DFT results

| compound | symmetry | theory | remark | result |
|---|---|---|---|---|
| K2Li14Pb3O14 | Immm | r2SCAN meta-GGA | - | phonon cut-off frequency ν_max 727 cm^-1; highest Γ-point LO phonon wavenumber 715 cm^-1; phonon band centre 364 cm^-1; θ_D (from mean phonon frequency) 699 K; largest gap in the vibrational density of states (VDOS) 0 cm^-1; zero-point energy 67.7 meV/atom |
| monoclinic CuNb2O6 | P21/c | r2SCAN meta-GGA | - | phonon cut-off frequency ν_max 883 cm^-1; highest Γ-point LO phonon wavenumber 883 cm^-1; phonon band centre 373 cm^-1; θ_D (from mean phonon frequency) 715 K; largest gap in the vibrational density of states (VDOS) 0 cm^-1; zero-point energy 69.3 meV/atom |
| hexagonal Pd2Ge | P-62m | r2SCAN meta-GGA | - | phonon cut-off frequency ν_max 267 cm^-1; phonon band centre 139 cm^-1; θ_D (from mean phonon frequency) 267 K; largest gap in the vibrational density of states (VDOS) 18 cm^-1; zero-point energy 25.9 meV/atom; specific heat c_v at 298 K 0.251 J/(g K) |
| KAsO2 | Pbcm | r2SCAN meta-GGA | - | phonon cut-off frequency ν_max 860 cm^-1; highest Γ-point LO phonon wavenumber 860 cm^-1; phonon band centre 290 cm^-1; θ_D (from mean phonon frequency) 556 K; largest gap in the vibrational density of states (VDOS) 109 cm^-1; zero-point energy 53.9 meV/atom |
| YSF | R-3m | r2SCAN meta-GGA | - | phonon cut-off frequency ν_max 486 cm^-1; phonon band centre 225 cm^-1; θ_D (from mean phonon frequency) 432 K; largest gap in the vibrational density of states (VDOS) 0 cm^-1; zero-point energy 41.9 meV/atom; specific heat c_v at 298 K 0.478 J/(g K) |
| Cs3MnCl5 | I4/mcm | r²SCAN+U+rVV10 | - | phonon cut-off frequency ν_max 323 cm^-1; highest Γ-point LO phonon wavenumber 323 cm^-1; phonon band centre 111 cm^-1; θ_D (from mean phonon frequency) 212 K; largest gap in the vibrational density of states (VDOS) 128 cm^-1; zero-point energy 20.6 meV/atom |
| LaMn3Ga4O12 | Im-3 | r²SCAN+U | - | phonon cut-off frequency ν_max 683 cm^-1; highest Γ-point LO phonon wavenumber 663 cm^-1; phonon band centre 368 cm^-1; θ_D (from mean phonon frequency) 705 K; largest gap in the vibrational density of states (VDOS) 0 cm^-1; zero-point energy 68.4 meV/atom |
| ordered Hf0.125Ti0.875N | Fm-3m | r2SCAN meta-GGA | - | phonon cut-off frequency ν_max 668 cm^-1; phonon band centre 380 cm^-1; θ_D (from mean phonon frequency) 728 K; largest gap in the vibrational density of states (VDOS) 188 cm^-1; zero-point energy 70.6 meV/atom; specific heat c_v at 298 K 0.476 J/(g K) |
| ordered Mg0.5Cd0.5S | I41/amd | r2SCAN meta-GGA | - | phonon cut-off frequency ν_max 359 cm^-1; highest Γ-point LO phonon wavenumber 359 cm^-1; phonon band centre 180 cm^-1; θ_D (from mean phonon frequency) 345 K; largest gap in the vibrational density of states (VDOS) 0 cm^-1; zero-point energy 33.5 meV/atom |
| Ba2MnGaSe5 | Cmc21 | r²SCAN+rVV10 | has imaginary modes; may be too low, without LO-TO splitting | phonon cut-off frequency ν_max 284 cm^-1 |
| CsVF4 | P2/c | r²SCAN+U | - | phonon cut-off frequency ν_max 662 cm^-1; highest Γ-point LO phonon wavenumber 653 cm^-1; phonon band centre 250 cm^-1; θ_D (from mean phonon frequency) 479 K; largest gap in the vibrational density of states (VDOS) 28 cm^-1; zero-point energy 46.5 meV/atom |
| LiNdTiO4 | P4/nmm | r2SCAN meta-GGA | - | phonon cut-off frequency ν_max 883 cm^-1; highest Γ-point LO phonon wavenumber 883 cm^-1; phonon band centre 361 cm^-1; θ_D (from mean phonon frequency) 693 K; largest gap in the vibrational density of states (VDOS) 0 cm^-1; zero-point energy 67.2 meV/atom |
| TiC2N6H12F6 | C2/m | r²SCAN+rVV10 | - | phonon cut-off frequency ν_max 3599 cm^-1; highest Γ-point LO phonon wavenumber 3598 cm^-1; phonon band centre 1061 cm^-1; θ_D (from mean phonon frequency) 2035 K; largest gap in the vibrational density of states (VDOS) 1690 cm^-1; zero-point energy 197.2 meV/atom |
| Na2Se2 | P63/mmc | r²SCAN+rVV10 | - | phonon cut-off frequency ν_max 252 cm^-1; phonon band centre 134 cm^-1; θ_D (from mean phonon frequency) 256 K; largest gap in the vibrational density of states (VDOS) 23 cm^-1; zero-point energy 24.9 meV/atom; specific heat c_v at 298 K 0.470 J/(g K) |
| antifluorite K2O | Fm-3m | r2SCAN meta-GGA | - | phonon cut-off frequency ν_max 354 cm^-1; highest Γ-point LO phonon wavenumber 354 cm^-1; phonon band centre 165 cm^-1; θ_D (from mean phonon frequency) 317 K; largest gap in the vibrational density of states (VDOS) 0 cm^-1; zero-point energy 30.8 meV/atom |
| CuAlSiSe4 | I-4 | r2SCAN meta-GGA | - | phonon cut-off frequency ν_max 443 cm^-1; highest Γ-point LO phonon wavenumber 436 cm^-1; phonon band centre 200 cm^-1; θ_D (from mean phonon frequency) 384 K; largest gap in the vibrational density of states (VDOS) 110 cm^-1; zero-point energy 37.2 meV/atom |